First-principles data

ordered InP0.5As0.5 (1 1 0) surface in Pca21, no. 29, 10.3 Å film | PBEsol | theoretical direct gap Eg,dir: 0.205 eV
Zn2PBr in I-42d, no. 122, -1.5% uniaxial strain along [001] | r²SCAN+D3(BJ)-ATM | theoretical direct gap Eg,dir: 2.419 eV
MgZn4S3Te2 (11-20) surface in R3m, no. 160, 8.0 Å film | HSE03 | theoretical direct gap Eg,dir: 2.752 eV
ordered Mg0.125Zn0.875Te in I-42m, no. 121 | HSE06 | theoretical direct gap Eg,dir: 2.295 eV
Mg4SSe2Te in C222 | optPBE-vdW | theoretical direct gap Eg,dir: 2.443 eV
Sc2S3 in P-3m1 | r²SCAN+D3(BJ) | theoretical direct gap Eg,dir: 2.611 eV; vs measured: Sc2S3 (Fddd): band gap = 2.8 eV
As2S2Te in R3m, no. 160, on the lattice of Sb2S2Te | HSE06 | theoretical direct gap Eg,dir: 1.172 eV
In2SbBi (1 1 0) surface in I-42d, no. 122, 9.4 Å film | LDA | theoretical direct gap Eg,dir: 0.520 eV